{"compound": "Dy5Cd", "space_group": "C2/m", "method": "r2SCAN", "unit cell volume [Å³]": 358.0, "number of atoms in the cell": 12}
{"compound": "V6PdPt", "space_group": "Pm-3", "method": "revTPSS", "unit cell volume [Å³]": 108.1, "number of formula units Z": 1, "volume per atom [Å³]": 13.52}
{"compound": "ScVGeH", "space_group": "I4/mmm", "method": "r2SCAN", "conventional cell volume (16 atoms) [Å³]": 207.8}
{"compound": "3R-NbS2", "space_group": "R3m", "method": "GFN1-xTB (tight binding)", "remark": "doubtful: it relaxed to a cell whose proportions differ from the given one's by over 8%", "unit cell volume (hexagonal axes, Z = 3) [Å³]": 143.4, "volume per atom [Å³]": 15.93}
{"compound": "Y11ThTa3TcO28", "space_group": "P2", "method": "r2SCAN", "unit cell volume (44 atoms) [Å³]": 584.3, "volume per atom [Å³]": 13.28}
{"compound": "Ti2NiAl3", "space_group": "P63/mmc", "method": "r2SCAN", "remark": "doubtful", "conventional cell volume (Z = 2) [Å³]": 177.9}
{"compound": "TiAl2", "space_group": "Cmcm", "method": "PBE", "conventional cell volume (12 atoms) [Å³]": 194.6}
{"compound": "Na2NiO2", "space_group": "Cmc2_1", "method": "vdW-DF-cx", "conventional cell volume [Å³]": 240.2, "number of atoms in the cell": 20}
{"compound": "Ta3Ni4", "space_group": "I4/mmm", "method": "EAM (force field)", "remark": "doubtful: it relaxed to a cell whose proportions differ from the given one's by over 8%", "unit cell volume (Z = 2) [Å³]": 189.6}
{"compound": "Co4Ga3Al", "space_group": "R-3m", "method": "HSE06", "volume of the conventional unit cell (hexagonal axes) [Å³]": 272.3, "number of atoms in the cell": 24, "volume per atom [Å³]": 11.34}
{"compound": "BaAuGe", "space_group": "P-6m2", "method": "PBEsol", "volume of the conventional unit cell (Z = 1) [Å³]": 81.81}
{"compound": "Zn3N2", "space_group": "P6_3/mmc", "method": "r2SCAN", "volume of the conventional unit cell [Å³]": 116.4, "number of formula units Z": 2, "volume per atom [Å³]": 11.64}
{"compound": "AgCuAl2", "space_group": "P4/mmm", "method": "PBE", "unit cell volume [Å³]": 61.17, "number of formula units Z": 1, "volume per atom [Å³]": 15.29}
{"compound": "Fe2Pt3Co", "space_group": "C2/m", "method": "HSE06", "unit cell volume (12 atoms) [Å³]": 169.1}
{"compound": "Zr3Hf", "space_group": "Pm-3m", "method": "revPBE", "cell volume [Å³]": 93.90, "number of atoms in the cell": 4}
{"compound": "orthorhombic NiGe", "method": "PBEsol", "unit cell volume (8 atoms) [Å³]": 104.9, "volume per atom [Å³]": 13.12}
{"compound": "LaMg4Sn2", "space_group": "P4_2/mnm", "method": "r2SCAN", "volume of the unit cell [Å³]": 355.0, "number of atoms in the cell": 14}
{"compound": "Ti13Sn8N7", "space_group": "R3m", "method": "r2SCAN", "unit cell volume (hexagonal axes) [Å³]": 1261, "number of atoms in the cell": 84}
{"compound": "PbZnSeTe", "space_group": "R3m", "method": "PET-MAD-S 1.6+D3(BJ) (machine-learned potential)", "conventional cell volume (hexagonal axes) [Å³]": 382.2, "number of atoms in the cell": 12}
{"compound": "monoclinic LiMnO2", "space_group": "C2/m", "method": "MS-PBEl", "remark": "not the ground state", "cell volume [Å³]": 75.90, "number of atoms in the cell": 8}
{"compound": "Au5BiF8", "space_group": "C2/m", "method": "r2SCAN", "cell volume V [Å³]": 456.7, "number of formula units Z": 2}
{"compound": "rutile SnO2", "space_group": "P42/mnm", "method": "PET-MAD-S 1.6 (machine-learned potential)", "conventional cell volume (Z = 2) [Å³]": 72.50}
{"compound": "CuAl3", "space_group": "C2/m", "method": "LAK", "unit cell volume [Å³]": 119.0, "number of atoms in the cell": 8}
{"compound": "InAl3Te6", "space_group": "Cm", "method": "r2SCAN", "unit cell volume [Å³]": 770.0, "number of formula units Z": 2, "volume per atom [Å³]": 38.50}
{"compound": "BaSr2SnN", "space_group": "P4/mmm", "method": "r²SCAN-L", "unit cell volume [Å³]": 150.6, "number of atoms in the cell": 5}
{"compound": "CsO2Cl", "space_group": "Cmcm", "method": "r2SCAN", "cell volume V [Å³]": 368.1, "number of atoms in the cell": 16}
{"compound": "Tl2S", "space_group": "R3", "method": "r2SCAN", "unit cell volume (hexagonal axes, 81 atoms) [Å³]": 2479}
{"compound": "LaIr3Si2", "space_group": "P6/mmm", "method": "PBEsol", "volume of the conventional unit cell (Z = 1) [Å³]": 99.22, "volume per atom [Å³]": 16.54}
{"compound": "Sn3C3Si2", "space_group": "P3m1", "method": "LDA", "unit cell volume (Z = 1) [Å³]": 127.4}
{"compound": "Mg3Ni20P6", "space_group": "Fm-3m", "method": "r2SCAN", "unit cell volume [Å³]": 1331, "number of formula units Z": 4, "volume per atom [Å³]": 11.47}
{"compound": "HfCoAl2", "space_group": "Cmcm", "method": "MACE-MPA-0 (machine-learned potential)", "volume of the conventional unit cell [Å³]": 246.3, "number of formula units Z": 4}
{"compound": "Zr6SnSi2", "space_group": "P-6", "method": "r2SCAN", "cell volume (9 atoms) [Å³]": 187.7, "volume per atom [Å³]": 20.86}